Simulation summary

Compound  Space group  System  Theory  Remark  Configurational energy relative to the ordered R-3m structure containing 100% unlike pairs [meV per atom]
MgZr2Pt4Zn  R3m  R3m ordered phase, 25% dissimilar pairs  HSE06 hybrid DFT  doubtful: it includes the strain energy of another functional's geometry  55.23